Compound	Space group	Functional	Result
Li$_{3}$Zn$_{2}$SbO$_{6}$	No. 12	DFT-r2SCAN	volume of the unit cell 230.4 Å³; number of atoms in the cell 24; volume per atom 9.600 Å³
CsCl-type LaTl	-	PET-OMAD-S (machine-learned potential)	volume of the unit cell (Z = 1) 59.58 Å³; volume per atom 29.79 Å³
ZnTe	P63/mmc	DFT-PBE	volume of the unit cell (4 atoms) 96.98 Å³
YBi$_{3}$Mo$_{4}$N$_{12}$	No. 5	DFT-PBEsol	volume of the unit cell (Z = 2) 616.6 Å³
La3Ru2Ge7	Cmmm	DFT-r2SCAN	volume of the unit cell 510.2 Å³; number of formula units Z 2; volume per atom 21.26 Å³
Ca4BiTe2I	I4/mmm	r2SCAN+rVV10	volume of the unit cell 526.9 Å³; number of atoms in the cell 16; volume per atom 32.93 Å³
PbZnSeTe	R3m	DFT-PBE	volume of the unit cell (hexagonal axes, 12 atoms) 405.6 Å³
LiNiBO3	C2/c	r2SCAN+U	volume of the unit cell (Z = 8) 447.8 Å³; volume per atom 9.330 Å³